DFT results

With AM05, we obtain for Al1 Rh5 Ta2 [Fmm2] (dopants on nearby sites) (remark: doubtful: it includes the strain energy of another functional's geometry) an energy of the pair relative to the two isolated defects of 0.654 eV.
Calculations on Sc1 Ta4 V7 [P2/m] (large pair separation) with hybrid DFT (HSE06) (remark: doubtful: it includes the strain energy of another functional's geometry) yield an energy of the pair relative to the two isolated defects of -0.046 eV.
With optB88-vdW, we obtain for As14 Au2 Te19 [P1] (dopants on nearby sites) (remark: doubtful: it includes the strain energy of another functional's geometry) an energy of the pair relative to the two isolated defects of -0.283 eV.
With DFT-PBEsol, we obtain for Mg5Pt20Zn13Sn2 [C2/m] (middle pair) (remark: doubtful) an energy of the pair relative to the two isolated defects of 0.017 eV.